Calculated properties

Within PBEsol+DMFT at 600 K with a fixed double counting, paramagnetic, Cr5GaSi2 (I4/mcm, #140) (double counting: fixed, kelvin: 600) is found to have a paramagnet's gap by DMFT of 0.0 eV, a mass enhancement by DMFT of 1.6, an electronic heat capacity coefficient γ by DMFT, per formula unit of 35.6 mJ/(mol K²), a paramagnet's largest lasting local moment along one axis by DMFT of 0.7 μB and a largest instantaneous local moment along one axis by DMFT of 2.21 μB.
TlMnSe2 (P63/mmc, #194) (double counting: fixed, kelvin: 600) was studied in PBEsol+DMFT at 600 K with a fixed double counting, paramagnetic, where its paramagnet's gap by DMFT equals 0.0 eV, its paramagnet's largest lasting local moment along one axis by DMFT equals 4.0 μB and its largest instantaneous local moment along one axis by DMFT equals 4.09 μB.
CaCu5-type YCo5 (double counting: fixed, kelvin: 1200) was studied in PBEsol+DMFT at 1200 K with a fixed double counting, paramagnetic, where its paramagnet's gap by DMFT equals 0.0 eV, its mass enhancement by DMFT equals 2.04, its electronic heat capacity coefficient γ by DMFT, per formula unit equals 79.9 mJ/(mol K²), its paramagnet's largest lasting local moment along one axis by DMFT equals 0.97 μB and its largest instantaneous local moment along one axis by DMFT equals 1.61 μB.
Ac2TcO4 (I4/mmm) (double counting: following, kelvin: 1200) was studied in PBEsol+DMFT at 1200 K, paramagnetic, where its paramagnet's gap by DMFT equals 0.3 eV, its paramagnet's largest lasting local moment along one axis by DMFT equals 2.6 μB and its largest instantaneous local moment along one axis by DMFT equals 2.85 μB.
CoThTe3 (Cmcm) (double counting: fixed, kelvin: 600) was studied in PBEsol+DMFT at 600 K with a fixed double counting, paramagnetic, where its paramagnet's gap by DMFT equals 0.0 eV, its mass enhancement by DMFT equals 2.9, its electronic heat capacity coefficient γ by DMFT, per formula unit equals 25.6 mJ/(mol K²), its paramagnet's largest lasting local moment along one axis by DMFT equals 0.9 μB and its largest instantaneous local moment along one axis by DMFT equals 1.56 μB.
antiperovskite Mn3HgN (Pm-3m) (double counting: fixed, kelvin: 600) was studied in PBEsol+DMFT at 600 K with a fixed double counting, paramagnetic, where its paramagnet's gap by DMFT equals 0.0 eV, its paramagnet's largest lasting local moment along one axis by DMFT equals 3.4 μB and its largest instantaneous local moment along one axis by DMFT equals 3.62 μB.
YCo13 (Fm-3c, #226) (double counting: fixed, kelvin: 1200) was studied in PBEsol+DMFT at 1200 K with a fixed double counting, paramagnetic, where its paramagnet's gap by DMFT equals 0.0 eV, its mass enhancement by DMFT equals 1.9, its electronic heat capacity coefficient γ by DMFT, per formula unit equals 192.5 mJ/(mol K²), its paramagnet's largest lasting local moment along one axis by DMFT equals 0.9 μB and its largest instantaneous local moment along one axis by DMFT equals 1.61 μB.
Within PBEsol+DMFT at 600 K with a fixed double counting, paramagnetic, MnGeTe3 (R-3, #148) (double counting: fixed, kelvin: 600) is found to have a paramagnet's gap by DMFT of 0.0 eV, a paramagnet's largest lasting local moment along one axis by DMFT of 3.9 μB and a largest instantaneous local moment along one axis by DMFT of 4.03 μB.
Ca2CrRuO6 (R-3) (double counting: following, kelvin: 600) was studied in PBEsol+DMFT at 600 K, paramagnetic, where its paramagnet's gap by DMFT equals 1.3 eV, its paramagnet's largest lasting local moment along one axis by DMFT equals 2.8 μB and its largest instantaneous local moment along one axis by DMFT equals 3.03 μB.
Within PBEsol+DMFT at 600 K with a fixed double counting, paramagnetic, V2FePt3 (Cmmm) (double counting: fixed, kelvin: 600) is found to have a paramagnet's gap by DMFT of 0.0 eV, a mass enhancement by DMFT of 2.3, an electronic heat capacity coefficient γ by DMFT, per formula unit of 38.1 mJ/(mol K²), a paramagnet's largest lasting local moment along one axis by DMFT of 1.7 μB and a largest instantaneous local moment along one axis by DMFT of 2.38 μB.
MnTcO3 (R-3) (j: 0.4, double counting: following, kelvin: 600) was studied in PBEsol+DMFT at 600 K with J = 0.4 eV, paramagnetic, where its paramagnet's gap by DMFT equals 1.1 eV, its paramagnet's largest lasting local moment along one axis by DMFT equals 4.7 μB and its largest instantaneous local moment along one axis by DMFT equals 4.77 μB.
Within PBEsol+DMFT at 600 K, paramagnetic, iron(III) oxychloride (Pmmn, #59) (double counting: following, kelvin: 600) is found to have a paramagnet's gap by DMFT of 4.1 eV, a paramagnet's largest lasting local moment along one axis by DMFT of 4.7 μB and a largest instantaneous local moment along one axis by DMFT of 4.74 μB. Experiment gives FeOCl (Pmmn) a band gap of 1.9 eV.